Calculated properties

| formula | symmetry | method | result |
|---|---|---|---|
| IrInGe | Pnma, orthorhombic | DFT-r2SCAN | plasma energy 4.39 eV; √⟨v_F²⟩ 5.53 ×10⁵ m/s; ρ·λ 15.4 ×10⁻¹⁶ Ω m²; plasma frequency along the direction where it is lowest 4.07 eV; maximum plasma frequency 4.65 eV; electrical resistivity times electron mean free path (ρ·λ) for transport along the best axis 14.0 ×10⁻¹⁶ Ω m² |
| YIrGa3 | P21/m | DFT-r2SCAN | plasma energy 4.26 eV; √⟨v_F²⟩ 5.61 ×10⁵ m/s; ρ·λ 16.3 ×10⁻¹⁶ Ω m²; plasma frequency along the direction where it is lowest 2.59 eV; maximum plasma frequency 6.02 eV; electrical resistivity times electron mean free path (ρ·λ) for transport along the best axis 8.67 ×10⁻¹⁶ Ω m² |
| Hf3Zr3CoAl2 | P-62m | DFT-r2SCAN | plasma energy 3.62 eV; √⟨v_F²⟩ 2.91 ×10⁵ m/s; ρ·λ 12.5 ×10⁻¹⁶ Ω m²; plasma frequency along the direction where it is lowest 2.17 eV; maximum plasma frequency 5.47 eV; electrical resistivity times electron mean free path (ρ·λ) for transport along the best axis 6.45 ×10⁻¹⁶ Ω m² |
| Zr6InBi2 | P-62m | DFT-r2SCAN | plasma energy 2.08 eV; √⟨v_F²⟩ 3.51 ×10⁵ m/s; ρ·λ 40.8 ×10⁻¹⁶ Ω m²; plasma frequency along the direction where it is lowest 1.45 eV; maximum plasma frequency 2.97 eV; electrical resistivity times electron mean free path (ρ·λ) for transport along the best axis 20.8 ×10⁻¹⁶ Ω m² |
| PdBe4Al | F-43m, cubic | DFT-r2SCAN | plasma energy 5.47 eV; √⟨v_F²⟩ 8.03 ×10⁵ m/s; ρ·λ 13.5 ×10⁻¹⁶ Ω m² |
| Hf3NbC4 | Cmmm, orthorhombic | DFT-r2SCAN | plasma energy 5.31 eV; √⟨v_F²⟩ 8.29 ×10⁵ m/s; ρ·λ 14.6 ×10⁻¹⁶ Ω m²; plasma frequency along the direction where it is lowest 5.20 eV; maximum plasma frequency 5.43 eV; electrical resistivity times electron mean free path (ρ·λ) for transport along the best axis 14.1 ×10⁻¹⁶ Ω m² |
| Fe2CoIr5 | I4/mmm, tetragonal | DFT-r2SCAN | plasma energy 4.06 eV; √⟨v_F²⟩ 3.00 ×10⁵ m/s; ρ·λ 10.1 ×10⁻¹⁶ Ω m²; plasma frequency along the direction where it is lowest 3.44 eV; maximum plasma frequency 4.34 eV; electrical resistivity times electron mean free path (ρ·λ) for transport along the best axis 9.31 ×10⁻¹⁶ Ω m² |
| LaAu6In | Pmm2, orthorhombic | DFT-r2SCAN | plasma energy 5.04 eV; √⟨v_F²⟩ 7.51 ×10⁵ m/s; ρ·λ 15.8 ×10⁻¹⁶ Ω m²; plasma frequency along the direction where it is lowest 4.31 eV; maximum plasma frequency 5.87 eV; electrical resistivity times electron mean free path (ρ·λ) for transport along the best axis 13.1 ×10⁻¹⁶ Ω m² |
| CaAg2Zn3 | P6/mmm | DFT-r2SCAN | plasma energy 6.62 eV; √⟨v_F²⟩ 8.63 ×10⁵ m/s; ρ·λ 10.7 ×10⁻¹⁶ Ω m²; plasma frequency along the direction where it is lowest 6.21 eV; maximum plasma frequency 7.37 eV; electrical resistivity times electron mean free path (ρ·λ) for transport along the best axis 9.34 ×10⁻¹⁶ Ω m² |
| BaZn2InSn | P4/nmm, tetragonal | DFT-r2SCAN | plasma energy 4.45 eV; √⟨v_F²⟩ 7.51 ×10⁵ m/s; ρ·λ 20.4 ×10⁻¹⁶ Ω m²; plasma frequency along the direction where it is lowest 2.71 eV; maximum plasma frequency 5.11 eV; electrical resistivity times electron mean free path (ρ·λ) for transport along the best axis 16.2 ×10⁻¹⁶ Ω m² |
| Au5Zn5Ga2 | P-1 | DFT-r2SCAN | plasma energy 6.55 eV; √⟨v_F²⟩ 10.0 ×10⁵ m/s; ρ·λ 12.1 ×10⁻¹⁶ Ω m²; plasma frequency along the direction where it is lowest 5.33 eV; maximum plasma frequency 7.69 eV; electrical resistivity times electron mean free path (ρ·λ) for transport along the best axis 9.19 ×10⁻¹⁶ Ω m² |
| Ba5Mg4Ag4 | I4/m, tetragonal | DFT-r2SCAN | plasma energy 2.72 eV; √⟨v_F²⟩ 3.51 ×10⁵ m/s; ρ·λ 25.5 ×10⁻¹⁶ Ω m²; plasma frequency along the direction where it is lowest 2.27 eV; maximum plasma frequency 3.46 eV; electrical resistivity times electron mean free path (ρ·λ) for transport along the best axis 17.6 ×10⁻¹⁶ Ω m² |
| TiV5Pt2 | P-4m2 | DFT-r2SCAN | plasma energy 1.97 eV; √⟨v_F²⟩ 1.62 ×10⁵ m/s; plasma frequency along the direction where it is lowest 1.95 eV; maximum plasma frequency 1.98 eV |
| Sc5InGa3 | P63/mcm, hexagonal | DFT-r2SCAN | plasma energy 2.00 eV; √⟨v_F²⟩ 2.15 ×10⁵ m/s; ρ·λ 29.7 ×10⁻¹⁶ Ω m²; plasma frequency along the direction where it is lowest 1.77 eV; maximum plasma frequency 2.39 eV; electrical resistivity times electron mean free path (ρ·λ) for transport along the best axis 20.5 ×10⁻¹⁶ Ω m² |
| RhPd3B2 | Pm, monoclinic | DFT-r2SCAN | plasma energy 5.09 eV; √⟨v_F²⟩ 7.12 ×10⁵ m/s; ρ·λ 14.1 ×10⁻¹⁶ Ω m²; plasma frequency along the direction where it is lowest 3.54 eV; maximum plasma frequency 6.04 eV; electrical resistivity times electron mean free path (ρ·λ) for transport along the best axis 9.89 ×10⁻¹⁶ Ω m² |
| Y3Rh4P4 | Immm, orthorhombic | DFT-r2SCAN | plasma energy 2.76 eV; √⟨v_F²⟩ 3.57 ×10⁵ m/s; ρ·λ 25.0 ×10⁻¹⁶ Ω m²; plasma frequency along the direction where it is lowest 1.90 eV; maximum plasma frequency 3.51 eV; electrical resistivity times electron mean free path (ρ·λ) for transport along the best axis 16.3 ×10⁻¹⁶ Ω m² |
| SrTiIr2Al | I-4m2, tetragonal | DFT-r2SCAN | plasma energy 3.30 eV; √⟨v_F²⟩ 4.08 ×10⁵ m/s; ρ·λ 19.6 ×10⁻¹⁶ Ω m²; plasma frequency along the direction where it is lowest 2.95 eV; maximum plasma frequency 3.46 eV; electrical resistivity times electron mean free path (ρ·λ) for transport along the best axis 18.4 ×10⁻¹⁶ Ω m² |
| Y2Fe6Co6P7 | P-6 | DFT-r2SCAN | plasma energy 1.28 eV; √⟨v_F²⟩ 1.43 ×10⁵ m/s; ρ·λ 47.7 ×10⁻¹⁶ Ω m²; plasma frequency along the direction where it is lowest 0.74 eV; maximum plasma frequency 1.96 eV; electrical resistivity times electron mean free path (ρ·λ) for transport along the best axis 21.8 ×10⁻¹⁶ Ω m² |
| MgZrPd2Cu2Al2 | P-4m2 | DFT-r2SCAN | plasma energy 4.48 eV; √⟨v_F²⟩ 5.26 ×10⁵ m/s; ρ·λ 14.1 ×10⁻¹⁶ Ω m²; plasma frequency along the direction where it is lowest 4.37 eV; maximum plasma frequency 4.53 eV; electrical resistivity times electron mean free path (ρ·λ) for transport along the best axis 13.9 ×10⁻¹⁶ Ω m² |
| CaRh6Ge4 | P-6m2 | DFT-r2SCAN | plasma energy 3.15 eV; √⟨v_F²⟩ 3.89 ×10⁵ m/s; ρ·λ 21.3 ×10⁻¹⁶ Ω m²; plasma frequency along the direction where it is lowest 2.98 eV; maximum plasma frequency 3.45 eV; electrical resistivity times electron mean free path (ρ·λ) for transport along the best axis 18.2 ×10⁻¹⁶ Ω m² |
| Ca3Cu7Ge4 | Imm2 | DFT-r2SCAN | plasma energy 3.43 eV; √⟨v_F²⟩ 5.13 ×10⁵ m/s; ρ·λ 23.5 ×10⁻¹⁶ Ω m²; plasma frequency along the direction where it is lowest 2.25 eV; maximum plasma frequency 4.75 eV; electrical resistivity times electron mean free path (ρ·λ) for transport along the best axis 13.5 ×10⁻¹⁶ Ω m² |
| CaSc2Ga6 | P6/mmm | DFT-r2SCAN | plasma energy 4.80 eV; √⟨v_F²⟩ 6.44 ×10⁵ m/s; ρ·λ 14.1 ×10⁻¹⁶ Ω m²; plasma frequency along the direction where it is lowest 4.22 eV; maximum plasma frequency 5.78 eV; electrical resistivity times electron mean free path (ρ·λ) for transport along the best axis 10.1 ×10⁻¹⁶ Ω m² |
| HfTi2Ni | P4/mmm | DFT-r2SCAN | plasma energy 3.55 eV; √⟨v_F²⟩ 2.88 ×10⁵ m/s; ρ·λ 12.1 ×10⁻¹⁶ Ω m²; plasma frequency along the direction where it is lowest 3.14 eV; maximum plasma frequency 3.74 eV; electrical resistivity times electron mean free path (ρ·λ) for transport along the best axis 11.6 ×10⁻¹⁶ Ω m² |
| Sr4La2Bi3O2 | I4/mmm, tetragonal | r2SCAN+rVV10 | plasma energy 2.04 eV; √⟨v_F²⟩ 3.56 ×10⁵ m/s; ρ·λ 46.2 ×10⁻¹⁶ Ω m²; plasma frequency along the direction where it is lowest 0.20 eV; maximum plasma frequency 2.49 eV; electrical resistivity times electron mean free path (ρ·λ) for transport along the best axis 30.9 ×10⁻¹⁶ Ω m² |